Computed values

## tetragonal SrCu₂Al₂ in P4/nmm, No. 129
DFT (r2SCAN) results
reflectance (λ = 450 nm): 64 %
reflectance (λ = 550 nm): 65 %
reflectance (λ = 633 nm): 74 %
reflectance (λ = 650 nm): 73 %

## monoclinic Hf₄ON in P2₁/c, No. 14
DFT (r2SCAN) results
total DOS at the Fermi energy calculated with SOC: 0.44 per eV per atom
cohesive energy with SOC: 6.90 eV per atom